Computed values

Compound; Space group; Case; Functional; Result; measured
CaCl2-type PtO2; -; calculated at 600 K; r2SCAN meta-GGA; "median group velocity of heat-carrying phonons along the direction of highest thermal conductivity 2.9 km s⁻¹; median heat-carrier lifetime in the most thermally conductive direction 19 ps"; -
S; Cmme; -; rev-vdW-DF2; "a-axis lattice constant 3.891 Å; length of lattice vector b 9.684 Å; lattice constant c 5.123 Å; volumetric mass density 2.207 g/cm^3; nearest-neighbor distance averaged over all atoms 1.902 Å"; S (rhombic α, Fddd): density = 2.07 g/cm³ (293 K)